Simulation summary

## orthorhombic MgPb2SSe2 (Cmc2_1)
r2SCAN meta-GGA results
cell volume V (24 atoms): 665.4 Å³

## monoclinic AgAl (P2/m)
EAM (force field) results
remark: doubtful: it relaxed to a cell whose proportions differ from the given one's by over 8%
cell volume V: 133.6 Å³
number of formula units Z: 4